a-ZrHfLuOxNy (Zr:Hf:Lu = 63:25:12, O:N = 85:15) | r2SCAN with HSE06's shift (remark: a learned potential made the glass) | calculated E_Tauc 3.80 eV | refractive index n at λ = 633 nm 2.264
a-Ge0.11Sb0.11Se0.78 | r2SCAN with HSE06's shift (remark: a learned potential made the glass; this method failed a lab check: Tauc gap, between like materials) | calculated E_Tauc 1.408 eV